SevenNet-0 (machine-learned potential) predicts that BaNi3Si (P4/nmm) has a unit cell volume (Z = 2) of 179.6 Å³ and a volume per atom of 17.96 Å³.

r²SCAN+rVV10 gives CaSc7In8Te16 (P-1) a unit cell volume of 967.4 Å³ and a number of formula units Z of 1.

GGA-PBEsol predicts that FeSbTe (P21/c) has a unit cell volume of 237.0 Å³ and a number of formula units Z of 4.

r2SCAN meta-GGA gives Sc2IrZn16 (R3m) a unit cell volume (hexagonal axes) of 848.2 Å³, a number of formula units Z of 3 and a volume per atom of 14.88 Å³.

MACE-MPA-0 (machine-learned potential) predicts that LiMg2Ge (Fm-3m) has a unit cell volume of 295.6 Å³ and a number of atoms in the cell of 16.

GGA-PBEsol predicts that ordered Sn0.625Si0.375 (P-4m2) has a unit cell volume (8 atoms) of 228.4 Å³.

PBEsol+D3(BJ) gives ordered SrS0.5Te0.5 (P4/mmm) a unit cell volume (4 atoms) of 121.9 Å³.

HSE06 hybrid DFT predicts that GaSnTaO6 (Pbcn) has a unit cell volume (36 atoms) of 396.0 Å³ and a volume per atom of 11.00 Å³.

DFT-LDA gives Cs2KRbSeS (I212121) a unit cell volume of 953.8 Å³, a number of formula units Z of 4 and a volume per atom of 39.74 Å³.

r2SCAN meta-GGA predicts that Na2AuGaF6 (C2/m) has a unit cell volume of 280.4 Å³, a number of atoms in the cell of 20 and a volume per atom of 14.02 Å³.

GGA-PBEsol gives NbRh (Pmma) a unit cell volume of 184.1 Å³, a number of formula units Z of 6 and a volume per atom of 15.34 Å³.

GGA-PBE predicts that In2AlGa2As4Sb (Cm) has a unit cell volume of 548.3 Å³ and a number of formula units Z of 2.

GGA-PBEsol predicts that YPtP (P-6m2) has a unit cell volume of 55.58 Å³ and a number of formula units Z of 1.

r²SCAN+rVV10 gives ZrNbMn2 (P4/mmm) a unit cell volume (Z = 1) of 60.02 Å³ and a volume per atom of 15.00 Å³.

GGA-PBEsol gives TiCoNi2Al2 (Amm2) a unit cell volume (12 atoms) of 145.5 Å³.

r2SCAN meta-GGA gives CsAg3Te2 (P-3m1) a unit cell volume of 179.0 Å³, a number of atoms in the cell of 6 and a volume per atom of 29.84 Å³.

GGA-PBEsol gives ordered Ga0.5Al0.5P (C2/m) a unit cell volume of 329.0 Å³ and a number of atoms in the cell of 16.

GGA-PBE gives In3P2As (P3m1) a unit cell volume of 164.9 Å³ and a number of formula units Z of 1.

r2SCAN meta-GGA gives KNaBeF4 (P21/m) a unit cell volume of 178.6 Å³, a number of formula units Z of 2 and a volume per atom of 12.76 Å³.

r2SCAN meta-GGA gives NaLu2NbO6 (Pnnm) a unit cell volume (Z = 2) of 267.2 Å³.

r2SCAN meta-GGA predicts that La3ScO6 (Ia-3) has a unit cell volume (80 atoms) of 1329 Å³.

MACE-MPA-0 (machine-learned potential) gives MgAlInSiO6 (R3) a unit cell volume (hexagonal axes) of 297.6 Å³ and a number of formula units Z of 3.

DFT-LDA gives ordered Mg0.8Zn0.2O (R-3m) a unit cell volume (hexagonal axes) of 278.6 Å³ and a number of atoms in the cell of 30.

r2SCAN meta-GGA gives ZnSnN2 (Cm) a unit cell volume (8 atoms) of 109.0 Å³ and a volume per atom of 13.63 Å³.

r²SCAN+rVV10 predicts that AgAl3As2Se2 (P-4m2) has a unit cell volume (Z = 1) of 188.1 Å³ and a volume per atom of 23.51 Å³.

PET-OMAD-S (machine-learned potential) gives Hf3Ta2 (P3m1) a unit cell volume (Z = 2) of 200.0 Å³.

HSE06 hybrid DFT gives Ba2HfO4 (I4/mmm) a unit cell volume (Z = 2) of 233.4 Å³ and a volume per atom of 16.67 Å³.

vdW-DF3-opt2 predicts that CsCl-type ErAu has a unit cell volume of 43.96 Å³ and a number of atoms in the cell of 2.

r²SCAN+rVV10 predicts that K3Ho2TmSe6 (C2/m) has a unit cell volume of 670.8 Å³ and a number of atoms in the cell of 24.

MACE-MPA-0 (machine-learned potential) predicts that Hf5Zn3 (P4/mmm) has a unit cell volume of 154.3 Å³ and a number of atoms in the cell of 8.

GGA-PBEsol predicts that Cu4Pd2Co8NiPt (I4/mmm) has a unit cell volume (Z = 2) of 370.7 Å³ and a volume per atom of 11.58 Å³.

GGA-PBE predicts that Pr3Ni20Ge6 (Fm-3m) has a unit cell volume of 1619 Å³ and a number of atoms in the cell of 116.